{"formula": "Co2Gd3Ge4", "sg": "C2/m", "xc": "PBEsol+DMFT at 600 K with a fixed double counting, paramagnetic", "gap in the paramagnetic DMFT spectral function [eV]": 0.0, "effective mass enhancement from dynamical mean-field theory": 1.28, "linear specific-heat coefficient γ (DMFT, per f.u.) [mJ/(mol K²)]": 17.3, "DMFT local moment μ_loc (instantaneous) [Bohr magnetons]": 1.461, "long-lived local magnetic moment (DMFT) [Bohr magnetons]": 0.31}
{"formula": "Mn6FeZnN2", "sg": "P4/mmm", "case": "double counting: fixed, kelvin: 600", "xc": "r²SCAN+DMFT at 600 K with a fixed double counting, paramagnetic", "gap in the paramagnetic DMFT spectral function [eV]": 0.0, "largest long-time local moment (z component, paramagnetic DMFT) [Bohr magnetons]": 2.77, "maximum root-mean-square z component of the instantaneous local moment in DMFT [Bohr magnetons]": 3.16}
{"formula": "NiPd2", "sg": "Immm", "case": "j: 0.1, double counting: fixed, bands: pbesol, kelvin: 600", "xc": "PBEsol+DMFT at 600 K with J = 0.1 eV and a fixed double counting, paramagnetic", "gap in the paramagnetic DMFT spectral function [eV]": 0.0, "effective mass enhancement from dynamical mean-field theory": 2.00, "linear specific-heat coefficient γ (DMFT, per f.u.) [mJ/(mol K²)]": 32.1, "largest long-time local moment (z component, paramagnetic DMFT) [Bohr magnetons]": 0.70, "maximum root-mean-square z component of the instantaneous local moment in DMFT [Bohr magnetons]": 1.03}
{"formula": "Fe6GaN2Rh", "sg": "R-3m", "case": "double counting: fixed, bands: pbesol, kelvin: 600", "xc": "PBEsol+DMFT at 600 K with a fixed double counting, paramagnetic", "gap in the paramagnetic DMFT spectral function [eV]": 0.0, "effective mass enhancement from dynamical mean-field theory": 3.46, "linear specific-heat coefficient γ (DMFT, per f.u.) [mJ/(mol K²)]": 123.8, "largest long-time local moment (z component, paramagnetic DMFT) [Bohr magnetons]": 1.59, "maximum root-mean-square z component of the instantaneous local moment in DMFT [Bohr magnetons]": 2.29}
{"formula": "GeSb2Ti4", "sg": "I4/mcm", "xc": "r²SCAN+DMFT at 600 K with a fixed double counting, paramagnetic", "gap in the paramagnetic DMFT spectral function [eV]": 0.0, "effective mass enhancement from dynamical mean-field theory": 1.27, "linear specific-heat coefficient γ (DMFT, per f.u.) [mJ/(mol K²)]": 18.1, "maximum root-mean-square z component of the instantaneous local moment in DMFT [Bohr magnetons]": 1.63, "largest long-time local moment (z component, paramagnetic DMFT) [Bohr magnetons]": 0.25}
{"formula": "CMoNb", "sg": "Fdd2", "xc": "r²SCAN+DMFT at 600 K with a fixed double counting, paramagnetic", "gap in the paramagnetic DMFT spectral function [eV]": 0.0, "effective mass enhancement from dynamical mean-field theory": 1.10, "linear specific-heat coefficient γ (DMFT, per f.u.) [mJ/(mol K²)]": 3.4, "maximum root-mean-square z component of the instantaneous local moment in DMFT [Bohr magnetons]": 1.75, "largest long-time local moment (z component, paramagnetic DMFT) [Bohr magnetons]": 0.10}
{"formula": "Ga2MnN2V3", "sg": "P63/mmc", "case": "double counting: following, bands: r2scan, kelvin: 600", "xc": "r²SCAN+DMFT at 600 K, paramagnetic", "gap in the paramagnetic DMFT spectral function [eV]": 0.0, "long-lived local magnetic moment (DMFT) [Bohr magnetons]": 2.27, "DMFT local moment μ_loc (instantaneous) [Bohr magnetons]": 2.93}
{"formula": "Cu3Mn", "sg": "Pm-3m", "xc": "r²SCAN+DMFT at 600 K with a fixed double counting, paramagnetic", "gap in the paramagnetic DMFT spectral function [eV]": 0.0, "maximum root-mean-square z component of the instantaneous local moment in DMFT [Bohr magnetons]": 3.70, "largest long-time local moment (z component, paramagnetic DMFT) [Bohr magnetons]": 3.60}
{"formula": "B4CoMn3", "sg": "Pm", "case": "j: 0.38, double counting: fixed, bands: pbesol, kelvin: 600", "xc": "PBEsol+DMFT at 600 K with J = 0.38 eV and a fixed double counting, paramagnetic", "gap in the paramagnetic DMFT spectral function [eV]": 0.0, "effective mass enhancement from dynamical mean-field theory": 1.53, "linear specific-heat coefficient γ (DMFT, per f.u.) [mJ/(mol K²)]": 34.7, "largest long-time local moment (z component, paramagnetic DMFT) [Bohr magnetons]": 0.56, "maximum root-mean-square z component of the instantaneous local moment in DMFT [Bohr magnetons]": 1.82}
{"formula": "CuNi3O6", "sg": "Cmmm", "case": "double counting: following, bands: pbesol, kelvin: 600", "xc": "PBEsol+DMFT at 600 K with no U on the anions, paramagnetic", "gap in the paramagnetic DMFT spectral function [eV]": 0.0, "largest long-time local moment (z component, paramagnetic DMFT) [Bohr magnetons]": 0.08, "maximum root-mean-square z component of the instantaneous local moment in DMFT [Bohr magnetons]": 1.24}
{"formula": "GeSi3Ti2", "sg": "Pmmn", "xc": "r²SCAN+DMFT at 600 K with a fixed double counting, paramagnetic", "gap in the paramagnetic DMFT spectral function [eV]": 0.0, "effective mass enhancement from dynamical mean-field theory": 1.10, "linear specific-heat coefficient γ (DMFT, per f.u.) [mJ/(mol K²)]": 3.0, "maximum root-mean-square z component of the instantaneous local moment in DMFT [Bohr magnetons]": 1.62, "largest long-time local moment (z component, paramagnetic DMFT) [Bohr magnetons]": 0.10}
{"formula": "Tm5ZrMnCo9Si2", "sg": "R3m", "xc": "PBEsol+DMFT at 600 K with a fixed double counting, paramagnetic", "remark": "4f levels left out; 4f moments left out", "gap in the paramagnetic DMFT spectral function [eV]": 0.0, "DMFT local moment μ_loc (instantaneous) [Bohr magnetons]": 2.89, "long-lived local magnetic moment (DMFT) [Bohr magnetons]": 2.27}